- PbCaFeBiO₆ (space group F4̄3m): r²SCAN (remark: another spin order may be lower) total magnetic moment per formula unit 4.95 μB
- Ruddlesden–Popper Sr₃Ti₂O₇ (space group I4/mmm): r²SCAN magnetic moment 0.00 μB/formula unit
- Cs₃RbCo₂O₅ (space group C2/c): PBE+U total spin moment per formula unit 0.00 μB
- Zn2Ni3O8 (space group P63mc): r2SCAN+U+rVV10 total magnetic moment 0.00 μB per formula unit
- MoTc₆Co (space group P6̄m2): r²SCAN magnetic moment per formula unit 0.00 μB
- Zr₅AgPb₃ (space group P6₃/mcm): r²SCAN (remark: the magnetic order is undecided) total magnetic moment 0.29 μB/formula unit
- TiBrCl (space group R3m): r2SCAN+rVV10 (remark: the magnetic order is undecided) net moment per formula unit 0.00 μB
- CsRb2Au3Bi2 (space group R3m): r2SCAN+rVV10 net magnetisation per formula unit 0.00 μB
- Fe₂PtNi₉ (space group P4/mmm): PBEsol (remark: another spin order may be lower) magnetic moment per formula unit 11.44 μB
- Ca3Ir(CN)3 (space group P63/m): r²SCAN total magnetic moment per formula unit 0.00 μB
- Fe2Co3Ga (space group P4/mmm): PBEsol (remark: another spin order may be lower) magnetic moment 9.80 μB/formula unit
- Ti₂Nb₂SiB₆ (space group P6̄m2): r²SCAN magnetic moment per formula unit 0.00 μB
- Ta4NbCrC4 (space group C2/m): PBE (remark: another spin order may be lower) total spin moment 1.56 μB/formula unit
- Ni2BeSi2 (space group P-3m1): PBEsol net magnetic moment 0.00 μB per formula unit
- Ca₇Mn₄Ga₄Sn₉ (space group P4/m): PBE (remark: another spin order may be lower) total magnetic moment per formula unit 11.11 μB
- ThMgAl (space group I4/mmm): r²SCAN magnetic moment per formula unit 0.34 μB
- HfTiWVO₈ (space group Pm): PBEsol (remark: another spin order may be lower) magnetic moment 2.19 μB/formula unit
- PtFe₃ (space group R3̄m): WC net moment 8.25 μB/formula unit
- Heusler-type Mn₃Si: rVV10 (remark: in its own antiferromagnetic order) net moment 0.00 μB/formula unit
- Y3MoO6 (space group R-3): HSE06 total magnetic moment per formula unit 0.00 μB
- Fe4RuIr3 (space group I4/mmm): r²SCAN net magnetic moment 0.00 μB/formula unit
- CoAl2Cu (space group P4/mmm): HSE06 (remark: other calculations of this phase find no net moment) magnetic moment per formula unit 1.02 μB
- C15 YFe₂ (space group Fd3̄m): vdW-DF2 net magnetic moment 3.26 μB/formula unit
- CuI (space group C2/m): HSE06+D3 total magnetic moment per formula unit 0.00 μB
- Sr₂RhSn (space group Amm2): r²SCAN net moment 0.00 μB/formula unit
- Zr2ReCo3 (space group P63/mmc): r²SCAN magnetic moment 0.00 μB per formula unit
- SrNi₂Rh (space group Pmmn): r²SCAN magnetic moment 0.00 μB per formula unit
- KGeP (space group R3m): r2SCAN+rVV10 total magnetic moment 0.00 μB per formula unit
- RbBiCrCl₆ (space group C2): r2SCAN+U+rVV10 total spin moment per formula unit 4.00 μB
- IrCr₂BiO₈ (space group Cmmm): r²SCAN (remark: doubtful) magnetic moment per formula unit 4.00 μB
- Tl₂PaBr₆ (space group P2₁/c): r2SCAN+rVV10 total magnetic moment per formula unit 1.00 μB
- MnCu₃N (space group P4/mmm): r²SCAN (remark: not the ground state) net magnetic moment 3.30 μB/formula unit